DFT results

Q: What does r2SCAN give for MgPtTeO₆ in P3̄1c, #163 (at a temperature of 300 K)?
A: The median speed (heat carriers along the worst direction) is 1.8 km/s and the median lifetime (heat carriers along the worst direction) is 16 ps.